{"compound": "La₁₂Cu₆O₂₅", "space_group": "C2", "method": "DFT (r2SCAN)", "elastic constant (C44) [GPa]": 72.9, "elastic constant (C55) [GPa]": 61.8, "elastic constant (C66) [GPa]": 72.8, "elastic constant (C15) [GPa]": 25.7, "elastic constant (C25) [GPa]": 0.2, "elastic constant (C35) [GPa]": -22.9}
{"compound": "WRh4Zn3", "space_group": "P4/mmm", "method": "DFT (r2SCAN)", "elastic constant (C11) [GPa]": 348, "elastic constant (C12) [GPa]": 122, "elastic constant (C13) [GPa]": 198, "elastic constant (C33) [GPa]": 266, "elastic constant (C44) [GPa]": 107, "elastic constant (C66) [GPa]": 65.4}
{"compound": "PrB3O6", "space_group": "C2/c", "method": "DFT (r2SCAN)", "elastic constant (C46) [GPa]": 54.1}
{"compound": "Y₄GaSnN", "space_group": "Cmcm", "method": "DFT (r2SCAN)", "elastic constant (C44) [GPa]": 36.1, "elastic constant (C55) [GPa]": 69.0, "elastic constant (C66) [GPa]": 38.7}
{"compound": "CuCrTiS₄", "space_group": "Ima2", "method": "DFT (r2SCAN)", "elastic constant (C11) [GPa]": 161, "elastic constant (C12) [GPa]": 76.7, "elastic constant (C13) [GPa]": 59.0, "elastic constant (C22) [GPa]": 142, "elastic constant (C23) [GPa]": 67.8, "elastic constant (C33) [GPa]": 161}
{"compound": "Sc₃Si₂", "space_group": "P4/mbm", "method": "DFT (r2SCAN)", "elastic constant (C11) [GPa]": 202, "elastic constant (C12) [GPa]": 50.0, "elastic constant (C13) [GPa]": 56.1, "elastic constant (C33) [GPa]": 140, "elastic constant (C44) [GPa]": 80.4, "elastic constant (C66) [GPa]": 58.9}
{"compound": "rock salt lutetium monotelluride", "method": "r2SCAN+rVV10", "elastic constant (C11) [GPa]": 193, "elastic constant (C12) [GPa]": 16.4, "elastic constant (C44) [GPa]": 6.1}
{"compound": "Fe₅Ni₇", "space_group": "C2/m", "method": "DFT (r2SCAN)", "elastic constant (C44) [GPa]": 131, "elastic constant (C55) [GPa]": 102, "elastic constant (C66) [GPa]": 125, "elastic constant (C15) [GPa]": -11.4, "elastic constant (C25) [GPa]": 10.3, "elastic constant (C35) [GPa]": -11.3}
{"compound": "Sr2AgSn3", "space_group": "Cm", "method": "DFT (r2SCAN)", "elastic constant (C44) [GPa]": 16.2, "elastic constant (C55) [GPa]": 16.9, "elastic constant (C66) [GPa]": 12.3, "elastic constant (C15) [GPa]": -5.6, "elastic constant (C25) [GPa]": 13.2, "elastic constant (C35) [GPa]": 0.8}
{"compound": "pyrochlore Y₂Pt₂O₇", "method": "DFT (r2SCAN)", "elastic constant (C11) [GPa]": 336, "elastic constant (C12) [GPa]": 150, "elastic constant (C44) [GPa]": 111}
{"compound": "C₄H₁₄MnN₈O₆", "space_group": "P-1", "method": "r2SCAN+rVV10", "elastic constant (C11) [GPa]": 36.8, "elastic constant (C12) [GPa]": 20.9, "elastic constant (C13) [GPa]": 26.7, "elastic constant (C22) [GPa]": 22.5, "elastic constant (C23) [GPa]": 21.2, "elastic constant (C33) [GPa]": 96.1}
{"compound": "kyawthuite (bismuth antimonate)", "method": "DFT (r2SCAN)", "elastic constant (C46) [GPa]": -11.1}